Calculated properties

Q: What does DFT-PBEsol give for monoclinic Ac₄AsPH₄Br₂ (#12) (remark: doubtful)?
A: The hole eff. mass (directional harmonic avg.) is 0.375 m_e.

Q: What does r2SCAN with HSE06 band edges give for substitutional Se on the Sb site in tetragonal Hf₂ZrPt₄Sb₄ (#121) (4c position, (x, y, z) = (0, 0.5, 0), growth chemical potentials minimizing the defect's E_form) (remark: further charges may be stable)?
A: The formation energy with the Fermi level at midgap is 1.79 eV.